First-principles data

magnesiochromite (magnesium chromite) by B3LYP → unit cell volume (56 atoms) 589.7 Å³